Calculations on rhombohedral Cu3AgO2 [R-3m, #166] with DFT (r2SCAN) yield an electron eff. mass (ab plane) of 1.5 m_e and an electron effective mass along [001] of 1.0 m_e. With r2SCAN+rVV10, we obtain for BaSn2O3 [Pca21] an electron effective mass along [001] of 0.32 m_e, an a-axis electron effective mass of 1.8 m_e and an effective mass of electrons along the crystallographic b axis of 5.7 m_e. With DFT (r2SCAN), we obtain for MgCuP [Pnma] an a-axis electron effective mass of 0.27 m_e, an effective mass of electrons along the crystallographic b axis of 0.40 m_e and an electron effective mass along [001] of 0.41 m_e. Calculations on tetragonal ZrOS [P4/nmm] with DFT (r2SCAN) yield an electron eff. mass (ab plane) of 0.36 m_e and an electron effective mass along [001] of 0.83 m_e.